Calculated properties

Within r²SCAN, CaYPt₂ [#38] is found to have a shortest Pt–Pt distance of 2.80 Å, a shortest Ca–Pt distance of 2.93 Å and a shortest Y–Pt distance of 2.97 Å.